First-principles data

formula  symmetry  functional  result
LiCuIn2Se4  I-42m  HSE06  cell volume (16 atoms) 407.2 Å³
Ca₂TiS₂Se₂  I4/mmm  r2SCAN  cell volume 326.6 Å³; number of atoms in the cell 14
Sc₂Ti₂BiSb  I4mm  r2SCAN  cell volume (Z = 2) 258.2 Å³
AlAs  -  WC  cell volume (8 atoms) 182.9 Å³
CaTa₂O₆  Pmma  HSE06  cell volume 264.8 Å³; number of formula units Z 2
Fe₃RuSi₄  Im3̄m  r2SCAN  cell volume 173.3 Å³; number of atoms in the cell 16; volume per atom 10.83 Å³
Y8As3Te4Se  R-3m  r2SCAN+rVV10  cell volume (hexagonal axes) 1276 Å³; number of atoms in the cell 48; volume per atom 26.59 Å³
PbMg3SSe3  Pmm2  PET-OMat-S (machine-learned potential)  cell volume (Z = 1) 229.5 Å³